DFT results

formula	symmetry	functional	result
Fr2AgCl7	No. 139	r2SCAN+rVV10	Bader volume averaged over Fr sites 42.9 Å3; Bader volume averaged over Ag sites 15.3 Å3; Bader volume averaged over Cl sites 29.0 Å3
Ti2Ru5B4	No. 55	DFT (r2SCAN)	Bader volume averaged over Ti sites 9.2 Å3; Bader volume averaged over Ru sites 14.7 Å3; Bader volume averaged over B sites 7.5 Å3